DFT results

lithium uranium sulfide Li5US5 (space group C2/m, no. 12) | DFT (r2SCAN) | incompressibility 41 GPa
AlMoP3O12 (space group R-3, no. 148) | DFT (r2SCAN) | incompressibility 68 GPa
intermetallic Ti2ReIr (space group P4/mmm, no. 123) | DFT (r2SCAN) | incompressibility 246 GPa
lanthanum carbide La5C (space group R-3m, no. 166) | DFT (r2SCAN) | incompressibility 29 GPa
Ti2Cu5Ni5 (space group Pmma), 2 + 2 superlattice | EAM (force field) | incompressibility 116 GPa
La2SbS (space group R-3m) | r²SCAN+rVV10 | incompressibility 69 GPa
ZrRhIn (space group P-62m) | DFT (r2SCAN) | incompressibility 134 GPa
KSbSeS (space group P-1, no. 2) | r²SCAN+rVV10 | incompressibility 20 GPa